First-principles data

[HSE] amorphous InGaZnO4, interstitial Ni, mean over sites (remark: this method missed its lab check; a learned potential made the glass; often inside a band): vertical trap level above the valence band edge for q = +2 → +3 = -0.57 eV, energy separation from the vertical +2 → +3 level up to the conduction band edge = 3.22 eV
[r²SCAN+rVV10] As2CuSe (P3m1, trigonal): 3d-projected electron count per Cu site in the occupied bands = 9.6, centre of gravity of the occupied Cu 3d states with respect to the Fermi energy = -2.82 eV, 4s-projected electron count per As site in the occupied bands = 1.8, centre of gravity of the occupied As 4s states with respect to the Fermi energy = -10.94 eV, 4p-projected electron count per As site in the occupied bands = 3.2, 4p-projected electron count per Se site in the occupied bands = 4.7
[HSE] AlCr3Mn2Se8 (R-3m, rhombohedral): theoretical band gap Eg = 1.14 eV
[r²SCAN] Ba8In2Ni (C2/m, monoclinic): volume scaling exponent of the magnetic moment = -0.08, bulk modulus −V(∂P/∂V) = 10.3 GPa